gold dioxide (#227)
functional: PBE
cell volume: 803.5 Å³
number of formula units Z: 16
volume per atom: 16.74 Å³

Ni₄VS₄ (#121)
functional: PBEsol
unit cell volume (Z = 2): 264.8 Å³

Au (Fm-3m)
functional: WC
volume of the conventional unit cell: 69.70 Å³
number of atoms in the cell: 4
volume per atom: 17.42 Å³

SnHfSe₄ (#65)
functional: PET-MAD-S 1.6 (machine-learned potential)
cell volume V: 317.8 Å³
number of atoms in the cell: 12
volume per atom: 26.49 Å³

SiC2F5 (P-1)
functional: r2SCAN
volume of the unit cell (Z = 8): 935.0 Å³

Sr2CuWO6 (I4/m)
functional: CHGNet 0.3.0 (machine-learned potential)
volume of the conventional unit cell (Z = 2): 260.4 Å³

CdZn₃Mg₂Se₂Te₄ (#5)
functional: PBEsol
unit cell volume (Z = 2): 682.6 Å³

PtZrS₃Se (#8)
functional: PET-OMAD-S+D3(BJ) (machine-learned potential)
cell volume (Z = 2): 228.3 Å³

GaMoGe₂ (#136)
functional: r2SCAN
unit-cell volume (16 atoms): 301.6 Å³

Al₄Sc₂Ba₆O₁₅ (#9)
functional: r2SCAN
unit-cell volume: 1584 Å³
number of formula units Z: 4
volume per atom: 14.67 Å³

Zn₂Mg₃S₄Te (#1)
functional: SevenNet-l3i5 (machine-learned potential)
unit-cell volume (10 atoms): 237.2 Å³
volume per atom: 23.72 Å³

Rb2CaSn (Cmcm)
functional: PBEsol
conventional cell volume: 791.4 Å³
number of atoms in the cell: 16